α-diantimony tetroxide (at 600 K) was studied in r2SCAN meta-GGA, where its third-order force as a percentage of the second-order force for classical thermal displacements equals 19, its 100 × τ_4ph⁻¹/τ_total⁻¹ for heat-carrying modes equals 11 and its percent of lattice heat conduction due to interband phonon tunneling equals 21.
zinc(II) selenide (space group R3m, rhombohedral) (at 300 K) was studied in r2SCAN meta-GGA, where its third-order force as a percentage of the second-order force for classical thermal displacements equals 22, its 100 × τ_4ph⁻¹/τ_total⁻¹ for heat-carrying modes equals 15 and its percent of lattice heat conduction due to interband phonon tunneling equals 2.
Ba₂CaCr₂O₆ (space group I4/mmm, tetragonal) (at 600 K) was studied in r²SCAN+U, where its third-order force as a percentage of the second-order force for classical thermal displacements equals 23, its 100 × τ_4ph⁻¹/τ_total⁻¹ for heat-carrying modes equals 9 and its percent of lattice heat conduction due to interband phonon tunneling equals 14.
Within r2SCAN meta-GGA, BaCr₄S₇ (space group P2₁/c, monoclinic) (at 300 K) is found to have a third-order force as a percentage of the second-order force for classical thermal displacements of 17, a 100 × τ_4ph⁻¹/τ_total⁻¹ for heat-carrying modes of 14 and a percent of lattice heat conduction due to interband phonon tunneling of 21.
Within r²SCAN+U, vanadium dioxide (space group P4/ncc, tetragonal) (at 300 K) is found to have a third-order force as a percentage of the second-order force for classical thermal displacements of 16 and a 100 × τ_4ph⁻¹/τ_total⁻¹ for heat-carrying modes of 5.
Ba₃MnHf₂O₉ (space group P3̄m1, trigonal) (at 300 K) was studied in r²SCAN+U, where its third-order force as a percentage of the second-order force for classical thermal displacements equals 13, its 100 × τ_4ph⁻¹/τ_total⁻¹ for heat-carrying modes equals 5 and its percent of lattice heat conduction due to interband phonon tunneling equals 5.
ZnSnAsP (space group Cc) (at 300 K) was studied in r2SCAN meta-GGA, where its third-order force as a percentage of the second-order force for classical thermal displacements equals 17, its 100 × τ_4ph⁻¹/τ_total⁻¹ for heat-carrying modes equals 9 and its percent of lattice heat conduction due to interband phonon tunneling equals 0.00.
Ba2Si (space group Fm-3m) (at 300 K) was studied in r2SCAN meta-GGA, where its third-order force as a percentage of the second-order force for classical thermal displacements equals 25, its 100 × τ_4ph⁻¹/τ_total⁻¹ for heat-carrying modes equals 14 and its percent of lattice heat conduction due to interband phonon tunneling equals 3.